First-principles data

[DFT-r2SCAN] Ti4VH10 (I4/m): formation energy = -0.48 eV/atom
[r²SCAN+rVV10] a-Zr₀.₄₄Hf₀.₃₇Ta₀.₁₉O₂.₀₉₅ (remark: a learned potential made the glass): phonon heat capacity Cv(500 K) in the harmonic approximation = 0.394 kJ/(kg K), phonon heat capacity Cv(600 K) in the harmonic approximation = 0.408 kJ/(kg K)
[DFT-r2SCAN] Sr₂Pd₃Bi (R3̄m, no. 166): Re εr at 633 nm wavelength = -5.9, absorptive part ε2 of the complex permittivity for 633 nm light = 14
[DFT-r2SCAN] Sr2PdAu3Ga4 (P-4m2): mean net atomic charge of Sr from Bader analysis = 1.44 e, mean net atomic charge of Pd from Bader analysis = -0.69 e, mean net atomic charge of Au from Bader analysis = -1.16 e, mean net atomic charge of Ga from Bader analysis = 0.32 e